Simulation summary

Ca2AsPS6 (R3, No. 146), +1% biaxial strain in (0001), no Poisson relaxation; r2SCAN+D3(BJ); calculated smallest direct gap: 2.734 eV
gold aluminum oxide AuAlO2 (Pna21, No. 33), keeping the AgAlO2 lattice; HSE06; calculated smallest direct gap: 2.396 eV
C6H6In2F2O4 (P-1); HSE06+D3; calculated smallest direct gap: 4.492 eV
ScAlN2 (P-4m2), at 4.5 GPa; LDA; calculated smallest direct gap: 2.824 eV
CdGeTeO6 (P312, No. 149); HSE06; calculated smallest direct gap: 4.352 eV; shear modulus (Hill average): 60.18 GPa; Young's modulus (Hill average): 157.3 GPa; elastic constant C11: 309.0 GPa; elastic constant C12: 141.6 GPa; elastic constant C13: 70.21 GPa
GaSF (P3m1, No. 156); QSGW; calculated smallest direct gap: 6.150 eV
BTeF (Amm2, No. 38); HSE06+D3; calculated smallest direct gap: 2.576 eV
Al3CuP2Se2 (P-4m2, No. 115); HSE06; calculated smallest direct gap: 1.925 eV; hole mass (harmonic mean over directions): 0.527 m_e
Na2H16SO12 (P-1, No. 2); HSE06+D3; calculated smallest direct gap: 7.222 eV
LaGaIn2O6 (R-3); GW (G0W0 from r2SCAN); calculated smallest direct gap: 4.257 eV
Al3B5N5P3 (Cm, No. 8), 2D sheet, 2L; HSE06+D3(BJ) (remark: doubtful: the cell may not be fully relaxed); calculated smallest direct gap: 2.817 eV
NaRbTeCl6 (P312, No. 149); DD-RSH-CAM; calculated smallest direct gap: 5.516 eV